Calculated properties

crystal  space group  system  theory  result  experiment
orthorhombic K2Sn2BiAs  Pmn2_1  -  DFT (r2SCAN)  density 4.72 g/cc; energy relative to competing phases 17 meV atom⁻¹; cohesive energy of the solid 2.64 eV per atom  -
rock-salt BaTe  Fm-3m  at 1 GPa  DFT-PBEsol  lattice parameter a 6.882 Å; density 5.399 g/cc; mean nearest-neighbour distance 3.441 Å; minimum distance from Ba to its nearest neighbors 3.441 Å; maximum first-shell bond length around barium 3.441 Å; volumetric change -2.861 %  BaTe (Fm-3m) at ambient pressure: density 5.13 g/cm³ (298 K); BaTe (rock-salt, Fm-3m) at ambient pressure: a = 6.99 Å (298 K)
Mg(SeCN)2  C2/m  -  DFT (r2SCAN)  optical permittivity ε_opt 3.45  -
trigonal RbMn3CrO8  P-3m1  -  r2SCAN+rVV10  atomic volume 14.7 A^3/atom  -
monoclinic AlCl2F  C2/m  -  optB86b-vdW  E_form -2.33 eV per atom  -
triclinic Cs5MnO4  P-1  -  DFT (r2SCAN)  calculated minimum direct energy gap 1.05 eV  -
orthorhombic MgScVO4  Imma  -  DFT (r2SCAN)  largest atomic magnetic moment 1.52 μB; magnetic polarization J 0.00 T  -
hexagonal Ti2Cr3Si  P6_3/mmc  -  DFT (r2SCAN)  density 5.86 g/cc; energy relative to competing phases 140 meV atom⁻¹; cohesive energy of the solid 4.30 eV per atom; total DOS at the Fermi energy 0.89 per eV per atom  -
monoclinic BaSnV2O8  C2/m  -  DFT (r2SCAN)  separation ΔE between the top valence band and the next lower band at the hole band edge 0.23 eV; minimum energy separation to the next conduction band for states near the CBM 0.38 eV; smallest separation ΔE_min to the next band for near-edge hole states 0.09 eV  -
orthorhombic ReCoP  Pnma  no spin  DFT (r2SCAN)  incompressibility 296 GPa  -
orthorhombic Rb2MgF4  Fddd  -  DFT (r2SCAN)  calculated bandgap energy 6.58 eV  -
Ca4Ga2As2S3  P63/mmc  -  DFT (r2SCAN)  density 3.58 g/cc; energy relative to competing phases 1 meV atom⁻¹; cohesive energy of the solid 4.30 eV per atom  -
B6O  R-3m  -3% biaxial strain in the (0001) plane  revPBE  effective mass of electrons 0.33 m_e  -
Rh2Ir3Si3  Pbam  no spin  DFT-PBE  atomic volume 13.7 A^3/atom  -
NaB2F7  C2  -  DFT-PBE  calculated minimum direct energy gap 8.07 eV  -
Ti5Se4  I4/m  -  DFT-PBE  incompressibility 84 GPa  -